First-principles data

crystal & space group & case & theory & remark & result \\
\hline
Hf$_3$Ti$_2$Zn$_3$ & Immm & - & DFT-r2SCAN & - & volume dependence of the magnetic moment, ∂ln m/∂ln V 1.38; bulk modulus (K) 120 GPa \\
Mg2SnSiN4 & I-42m & at 600 K & DFT-r2SCAN & - & a-axis κ$_{ph}$ within one 100 nm crystallite 14 W m-1 K-1; κ$_L$ ∥ b (within one 100 nm grain) 14 W m-1 K-1; lattice thermal conductivity along the c axis within a single 100 nm grain 9.2 W m-1 K-1 \\
Ba$_2$InAlSe$_5$(130) & Cmc2$_1$ & top layer 2 Se, then 2 Se & r²SCAN+rVV10 & - & calculated surface bandgap E$_g$ 1.39 eV \\
Sc$_4$TiZn$_5$ & P4/mmm & - & DFT-r2SCAN & metallic, and in good metals electrons carry most of the heat & B/G 1.72; longitudinal wave velocity 5.48 km s⁻¹; shear sound velocity 3.13 km s⁻¹; Debye-averaged speed of sound 3.48 km s⁻¹; Debye temperature (Θ$_D$) 397 K; κ$_{ph}$,min 0.96 W m-1 K-1 \\
SbSBr & C2/m & external pressure of 8 GPa & r²SCAN+D3(BJ) & - & lowest optical phonon frequency at Γ (imaginary shown as negative) 63.30 cm-1 \\
Cu$_3$SiSeS$_3$ & Cm & - & DFT-r2SCAN & - & Cu 3d electron count per atom (filled states) 9.7; occupied Cu 3d band center relative to the Fermi level -2.13 eV; Si 3p electron count per atom (filled states) 2.2; Se 4p electron count per atom (filled states) 4.7; occupied Se 4p band center relative to the Fermi level -3.53 eV; S 3p electron count per atom (filled states) 4.8 \\
CaNi$_2$O$_3$(O$_2$) & Pmmn & (001) surface, top layer 2 O, then Ca and O & DFT-r2SCAN & - & mean of the two principal surface stresses (tension positive) 0.0 N/m \\
FeTi$_2$O$_5$ & C2/c & calculated at 300 K & r²SCAN+U & - & cubic-to-harmonic force ratio in percent at classical thermal displacements 15; percentage contribution of four-phonon processes to the scattering of heat-carrying phonons 6; off-diagonal contribution to lattice thermal conductivity in percent 13 \\